Calculated properties

Ca₃Au₃Zn₈ (Immm) by r2SCAN → L* 85, CIELAB a* (+ red, − green) 2, yellowness (b*) 2, CIE 1976 a,b chroma 3
Mg₂Ir₂Zn (P4/mbm) by r2SCAN → free-carrier plasma frequency 3.75 eV, RMS Fermi velocity 4.24 ×10⁵ m/s, product of resistivity and mean free path 18.7 ×10⁻¹⁶ Ω m², minimum unscreened plasma frequency 2.81 eV, ω_p,max 5.15 eV, product of bulk resistivity and mean free path (ρ_0λ) along the optimal axis 13.9 ×10⁻¹⁶ Ω m²
CuCr4O12 (C2) by r2SCAN+U → net magnetic moment μ 0.06 μB/atom
Cs₂AgGa₃F₁₂ (R3̄m) by r2SCAN → Cs-site V_zz -2.27 ×10²¹ V/m², η of the EFG at Cs 0.00, Cs quadrupolar coupling magnitude 0.188 MHz, highest Cs NQR frequency 0.040 MHz, Ag-site V_zz 4.10 ×10²¹ V/m², η of the EFG at Ag 0.00
MnFe₃Co₃Pt (P4mm), -3% biaxial strain in (001), no Poisson relaxation by PBEsol (remark: not the ground state) → mean NN distance 2.417 Å, min. Mn–1NN distance 2.453 Å, maximum distance from Mn to its first-shell neighbors 2.674 Å
Y₂Rh₂Zn₃ (C2/m) by r2SCAN → L* 78, CIELAB a* (+ red, − green) 1, yellowness (b*) 3, CIE 1976 a,b chroma 4
CdSiN2 (I-42d) by r2SCAN → Pugh's ratio B/G 2.00, longitudinal acoustic velocity 7.35 km/s, transverse elastic wave velocity v_t 4.02 km/s, average elastic wave velocity v_m 4.48 km/s, Debye temperature T_D 587 K, κ_ph,min 1.7 W m⁻¹ K⁻¹
Ba2BiPdO6 (C2/m) by r2SCAN → average electron effective mass 8.20 mₑ
Li₃SiS (R3̄m), (0001)-oriented surface by r2SCAN → E_surf 0.38 J/m^2
Ni₂TaIn (P4/mmm) by r2SCAN → absorptive part of the interband relative permittivity at 0.5 eV 22, absorptive part of the interband relative permittivity at 0.75 eV 24, absorptive part of the interband relative permittivity at 1 eV 21, absorptive part of the interband relative permittivity at 1.25 eV 21, absorptive part of the interband relative permittivity at 1.5 eV 16, absorptive part of the interband relative permittivity at 2 eV 16
MgPt7Sn2P2 (I4/mmm) by r2SCAN → unscreened Drude plasma frequency ħω_p 4.35 eV, smallest principal Drude plasma energy ħω_p 3.28 eV, lowest bulk plasmon energy 16.84 eV, plasmonic figure of merit −ε′/ε″ at 633 nm 0.11, opaque-surface solar absorptance α_sol 36 %, daylight transmittance of a 10 nm film 19 %
nickel (Ni) (R3̄m) by r2SCAN → elastic modulus 264 GPa, Poisson's ratio (μ) 0.29, ρ_calc 9.23 g/cc, hydrostatic bulk modulus 213 GPa, universal elastic anisotropy index 0.24; vs experimental value: Ni (fcc, Fm-3m): Young's modulus = 207 GPa (average), density = 8.89 g/cm³, bulk modulus = 180 GPa; Ni (phase not stated): Poisson's ratio = 0.31 (commercially pure, 99.5% Ni)
TiSiC2 (P3m1), (11-20) surface, 9.7 Å film by r2SCAN → mean NN distance 1.880 Å, slab thickness between the outermost nuclei 8.407 Å, closest atom–atom distance 1.785 Å
NH₄AlGeO₄ (Pna2₁) by r2SCAN → elastic modulus 57 GPa
ZrZn₂Si (P4/mmm) by r2SCAN → Zr-site V_zz -1.16 ×10²¹ V/m², η of the EFG at Zr 0.00, Zr quadrupolar coupling magnitude 4.93 MHz, highest Zr NQR frequency 1.48 MHz, Zn-site V_zz 4.57 ×10²¹ V/m², η of the EFG at Zn 0.97
Ti₂TaNi₉ (P4/mmm) by r2SCAN → unscreened Drude plasma frequency ħω_p 2.90 eV, smallest principal Drude plasma energy ħω_p 2.76 eV, lowest bulk plasmon energy 15.42 eV, opaque-surface solar absorptance α_sol 39 %, daylight transmittance of a 10 nm film 9 %, spectral width of the hyperbolic regime 0.00 eV
antimony(III) telluride (Sb₂Te₃) (P3̄m1), temp. 300 K by r2SCAN+rVV10 → median speed of heat-carrying phonons along the lowest-κ direction 1.0 km/s, median lifetime of phonons carrying heat along the worst-conducting direction 49 ps
alpha-PbO2-type SnO2 (Pbcn), -3% biaxial strain in the (100) plane by SCAN → photon energy at which the absorption coefficient reaches 10 μm⁻¹ 4.269 eV, R at 589 nm 12.20 %, n(589 nm) 2.074, 589 nm extinction coefficient 0.001, n(193 nm) 2.249, 193 nm extinction coefficient 0.516; vs experimental value: unstrained SnO2 (P42/mnm): refractive index = 2 (at 589 nm)
Sc5Bi4Se (I4/mmm) by PBEsol + SOC → electrical resistivity at 300 K 70.0 μΩ·cm
Zr₂Ru₃Si (R3̄m) by PET-OMat-S (machine-learned potential) → elastic stiffness constant C44 35.58 GPa, Poisson's ratio (Voigt–Reuss–Hill average) 0.385, isotropic aggregate V_P 5.290 km/s, isotropic aggregate V_S 2.288 km/s, Debye temperature from elastic constants 304.1 K
SrCa₁₀Mg₂ (Fmmm) by r2SCAN → volume magnetization μ_0M 0.015 T, spin polarisation P(E_F) 11 %
AgIn3As2S2 (P-4m2), at 1.5 GPa by MN15 → calculated E_g (direct) 2.059 eV
Cu₃Au₂Si (Cm) by r2SCAN → density of states at the Fermi energy including spin-orbit interaction 0.28 per eV per atom
ZnIn₂TeS₃ (P1) by r2SCAN+rVV10 → hole mass 7° off [111̄] 0.22 mₑ, hole mass 19° off [111] 1.2 mₑ, hole mass 19° off [11̄0] 3.7 mₑ
Ba2TaMoN5 (Cmc21) by r2SCAN → average net Bader charge per Ba atom 1.48 e, average net Bader charge per Ta atom 2.41 e, average net Bader charge per Mo atom 2.14 e, average net Bader charge per N atom -1.50 e
Rh₃SnB (P4/mbm) by r2SCAN → {001} Wulff area fraction 15.3 %
Ba₄SrO₅ (I4/m), strained +2.25% in shear between [110] and [001] by r2SCAN → strain energy per atom 1.194 meV/atom, shear stress τ 0.831 GPa
Sr2CrMoO6 (C2/m) by r2SCAN+U → percentage change in lattice constant a for a volume change of 1% 0.32, percent change in lattice parameter b per 1% change in volume 0.36, Δc/c (%) per 1% ΔV/V 0.33
In2AlGaAs2Sb2 (Pm), +1.5% biaxial strain in the (001) plane by PBEsol → lowest zone-center optical phonon frequency (negative if imaginary) 41.33 1/cm
CaThNb2O8 (C2) by r2SCAN → bulk elastic modulus 126 GPa
Cu4Al20TeS31 (R3m) by HSE06 → calculated band gap including spin-orbit coupling 2.31 eV
Zr₄Pd₄Li₃Ag (Imm2) by PBEsol → ΔE_f -0.35 eV/atom